First-principles data

crystal	symmetry	functional	result
Sr6MnN5	P63/mcm	DFT (r2SCAN)	Mn 3d PDOS per atom integrated over occupied states 5.4; manganese 3d band centre (filled states only, valence band top at zero) -2.43 eV; N 2p PDOS per atom integrated over occupied states 4.7; nitrogen 2p band centre (filled states only, valence band top at zero) -1.95 eV
La4BiTe3	I4/mmm	r²SCAN+rVV10	volume-specific absorption cross-section σ_abs/V of a small sphere in H₂O (400–700 nm) 13 μm²/μm³; volume-specific absorption cross-section σ_abs/V of a small sphere in H₂O (700–1350 nm) 20 μm²/μm³